Calculated properties

| compound | symmetry | functional | result |
|---|---|---|---|
| Pt₆Mg₅Sc | Cmmm, no. 65 | r2SCAN | elastic constant C44 84.5 GPa; elastic constant C55 82.1 GPa; elastic constant C66 82.0 GPa |
| Sc₃Y₂Sb₂ | C2/m, no. 12 | r2SCAN+rVV10 | elastic constant C11 115 GPa; elastic constant C12 55.4 GPa; elastic constant C13 37.0 GPa; elastic constant C22 113 GPa; elastic constant C23 47.8 GPa; elastic constant C33 127 GPa |
| Cr2NbV3(PO4)6 | P1 | r2SCAN+U | elastic constant C11 198 GPa; elastic constant C12 112 GPa; elastic constant C13 96.1 GPa; elastic constant C22 209 GPa; elastic constant C23 104 GPa; elastic constant C33 203 GPa |
| AgBaF₆ | P1̄, no. 2 | r2SCAN | elastic constant C11 83.3 GPa; elastic constant C12 25.0 GPa; elastic constant C13 33.2 GPa; elastic constant C22 60.9 GPa; elastic constant C23 37.0 GPa; elastic constant C33 58.0 GPa |